First-principles data

Crystal & Space group & Theory & Result \\
\hline
ZnHfN2 & P3m1, #156 & DFT (r2SCAN) & atomic volume 12 A^3/atom \\
CsLiCrO4 & P2_1/c, #14 & DFT (r2SCAN) & B/G 2.75; speed of sound (longitudinal) 3.58 km s⁻¹; transverse speed of sound 1.77 km s⁻¹; vm 1.99 km s⁻¹; Debye temperature θD 228 K; minimum lattice thermal conductivity κ_min 0.59 W/(m K) \\